Computed values

We ran DFT-r2SCAN on a-Si-Al-Sr-Ti-O (cation ratio Si:Al:Sr:Ti = 50:18:18:14) (remark: a learned potential made the glass) and found that its static dielectric constant is 7.546.